When Na<sub>3</sub>LuF<sub>6</sub> (space group P2<sub>1</sub>/m) is calculated with DFT (r2SCAN), the ε(0) is 10.1.

We ran r2SCAN+rVV10 on CuI<sub>3</sub> (space group Cm) and found that its calculated density is 5.47 g cm⁻³.

When TaWMoP<sub>3</sub> (space group P-6) is calculated with DFT (PBEsol), the lowest ω<sub>opt</sub>(Γ) (< 0 if imaginary) is 146.8 cm⁻¹, the phonon-limited basal-plane resistivity at room temperature is 20.99 micro-ohm cm, the c-axis electron-phonon resistivity at room temperature is 14.24 micro-ohm cm, the e-ph coupling constant is 0.232 and the mean free path of electrons at room temperature is 11.56 nm.

When LiRh<sub>2</sub>As (space group Fm-3m) is calculated with DFT (r2SCAN), the enthalpy of formation is -0.57 eV/atom.

When Li2NdSn (space group Fm-3m) is calculated with DFT (r2SCAN), the modulus of rigidity (G) is 34.5 GPa and the tensile modulus is 84 GPa.

When In<sub>2</sub>GaAs<sub>2</sub>Sb(11-20) (space group P3m1) (8.8 Å film) is calculated with DFT (PBE), the average nearest-neighbor distance ⟨d<sub>NN</sub>⟩ is 2.611 Å, the film thickness (nucleus to nucleus) is 7.812 Å and the shortest interatomic distance is 2.462 Å.

We ran DFT (r2SCAN) on TlLaSe<sub>2</sub> (space group R-3m) and found that its ion-clamped dielectric constant (r²SCAN) is 7.02.

We ran r2SCAN+rVV10 on OsO<sub>2</sub>F (space group C2) and found that its enthalpy of formation is -1.38 eV/atom.

We ran LAK on Ni3S2 (space group R32) and found that its density of states within about 0.2 eV of the Fermi energy is 0.400 states/eV per atom.

We ran DFT (r2SCAN) on Sc<sub>4</sub>NiSb<sub>4</sub> (space group Immm) and found that its calculated density is 5.72 g cm⁻³, its energy relative to competing phases is 48 meV atom⁻¹, its crystal binding energy relative to isolated atoms is 4.47 eV/atom and its N(E<sub>F</sub>) is 0.14 per eV per atom.

We ran HSEsol on zinc-blende GaAs (space group F-43m) (+2.25% shear strain between [110] and [001]) and found that its calculated VBM–CBM gap is 1.09 eV. In experiments on unstrained GaAs (sphalerite, F-43m), the band gap is 1.42 eV (298 K).

We ran DFT (r2SCAN) on AcIr<sub>2</sub>P (space group P6<sub>2</sub>22) and found that its calculated density is 13.61 g cm⁻³, its energy relative to competing phases is -71 meV atom⁻¹, its crystal binding energy relative to isolated atoms is 6.31 eV/atom and its N(E<sub>F</sub>) is 0.24 per eV per atom.